{"formula": "RuGe4P4", "sg": "P1", "xc": "r²SCAN", "elastic shear modulus [GPa]": 84.1, "Young modulus [GPa]": 202, "transverse contraction ratio": 0.20, "mass density [g cm⁻³]": 5.24, "hydrostatic bulk modulus [GPa]": 113, "universal anisotropic index": 0.52}